RbPu2F8 (space group C2/m) was studied in r²SCAN+U, where its worst-axis resistivity scaling figure of merit ρ<sub>0</sub> × λ equals 344 ×10⁻¹⁶ Ω m² and its charge-current spin polarization P<sub>j</sub> equals 100 %.
tetragonal NiPdP (space group P4/nmm) was studied in r2SCAN, where its L* value equals 70, its a* (CIELAB colour) equals -1, its b* coordinate in CIELAB colour space equals 1 and its C* value in CIELAB color space equals 2.
tetragonal V<sub>4</sub>O<sub>4</sub>(PO<sub>4</sub>)F (space group P4/n) was studied in r²SCAN+U, where its bulk modulus K equals 121 GPa.
orthorhombic ZrO<sub>2</sub> (space group Pnma) was studied in r2SCAN, where its electron effective mass m* equals 1.20 m_0.
orthorhombic Mn<sub>2</sub>Si (space group Immm) was studied in r2SCAN, where its Mn-site V<sub>zz</sub> equals 2.49 ×10²¹ V/m², its electric field gradient asymmetry η at the manganese nucleus equals 0.22, its absolute value of the nuclear quadrupole coupling constant of manganese equals 19.8 MHz, its highest-frequency Mn NQR line equals 5.90 MHz, its Si-site V<sub>zz</sub> equals 3.49 ×10²¹ V/m² and its electric field gradient asymmetry η at the silicon nucleus equals 0.04.
Within r2SCAN, V3Rh (space group Cmcm) is found to have a mean atoms-in-molecules (AIM) basin volume for V of 11.2 Å^3 and a mean atoms-in-molecules (AIM) basin volume for Rh of 19.1 Å^3.
Within r²SCAN+SOC, cubic Ba<sub>2</sub>HoSbO<sub>6</sub> (space group Fm-3m) (remark: not the ground state) is found to have a net spin moment of 0.39 μB per atom.
tetragonal La<sub>5</sub>Ni<sub>2</sub>Ge (space group I4/mcm) was studied in r2SCAN, where its La 5d electron count per atom (filled states) equals 2.3, its barycentre of the filled part of the La 5d band referenced to the Fermi energy equals -1.65 eV, its La 4f electron count per atom (filled states) equals 0.2, its barycentre of the filled part of the La 4f band referenced to the Fermi energy equals -1.31 eV, its Ni 3d electron count per atom (filled states) equals 8.8 and its barycentre of the filled part of the Ni 3d band referenced to the Fermi energy equals -1.98 eV.